With MACE-MPA-0 (machine-learned potential), we obtain for BaLu2O4 [#227] a unit cell volume of 941.7 Å³ and a number of atoms in the cell of 56.
Calculations on TiO2 [#62] with PBEsol yield a cell volume V (Z = 4) of 198.4 Å³.
Calculations on CsGaS2-mC16 with HSE06+D3 yield a unit cell volume (16 atoms) of 469.3 Å³.
With LDA, we obtain for HfTi5N6 [#12] a volume of the unit cell (Z = 2) of 227.7 Å³.
With r2SCAN+rVV10, we obtain for C16H19BrFeO3 [#4] a unit cell volume (Z = 2) of 743.2 Å³.
Calculations on Cd3Al3Sb3S2O [#8] with HISS yield a cell volume of 605.2 Å³ and a number of atoms in the cell of 24.
Calculations on A15 Nb3Sn [#223] with PET-OMat-S (machine-learned potential) yield a volume of the unit cell of 151.4 Å³ and a number of atoms in the cell of 8.
With r²SCAN, we obtain for NaAs [#19] a conventional cell volume of 385.9 Å³ and a number of atoms in the cell of 16.
With r²SCAN, we obtain for Cs2NaCrH6 [#164] a unit cell volume (10 atoms) of 196.1 Å³.
Calculations on RbSr2AsI2 [P-6m2] with r²SCAN yield a volume of the unit cell (6 atoms) of 239.2 Å³ and a volume per atom of 39.86 Å³.
Calculations on LaIrBN [P4/nmm] with PBE yield a unit-cell volume (8 atoms) of 114.7 Å³.
With MACE-MPA-0 (machine-learned potential), we obtain for AuCo4In3 [#187] a cell volume V (Z = 1) of 141.4 Å³ and a volume per atom of 17.68 Å³.
Calculations on CsBO(OH)2 [P4bm] with r²SCAN yield a cell volume of 189.6 Å³ and a number of atoms in the cell of 14.
Calculations on Ba2PbTi3O9 [P3m1] with MACE-MPA-0 (machine-learned potential) yield a unit cell volume (Z = 1) of 199.4 Å³ and a volume per atom of 13.30 Å³.
Calculations on MoCd4 [Im-3m] with HSE06 yield a unit cell volume (10 atoms) of 285.3 Å³.
Calculations on MnNi5Ga4 [#123] with HSE06 (remark: doubtful) yield a unit cell volume of 122.8 Å³ and a number of atoms in the cell of 10.
Calculations on Li2Pd(OH)6 [#147] with r2SCAN+rVV10 yield a volume of the conventional unit cell of 107.9 Å³, a number of formula units Z of 1 and a volume per atom of 7.190 Å³.
With SevenNet-l3i5 (machine-learned potential), we obtain for Li2CdGeS4 [#31] a unit-cell volume of 350.6 Å³ and a number of formula units Z of 2.
Calculations on CoNiCu2 [Imm2] with EAM (force field) yield a volume of the unit cell (8 atoms) of 92.00 Å³.
With r²SCAN, we obtain for TiVTc2 [Fm-3m] a cell volume of 226.1 Å³ and a number of atoms in the cell of 16.
With r2SCAN+rVV10, we obtain for Ag3Sn2Te4 [#15] a conventional cell volume (36 atoms) of 1000 Å³.
Calculations on B1 NbC with r²SCAN yield a cell volume V of 90.08 Å³ and a number of formula units Z of 4.
Calculations on Rb2CdSbH [P21/m] with r2SCAN+rVV10 yield a unit cell volume of 334.1 Å³ and a number of atoms in the cell of 10.
With r²SCAN, we obtain for Mn8FeGe7N16 [#81] a unit cell volume of 372.8 Å³ and a number of atoms in the cell of 32.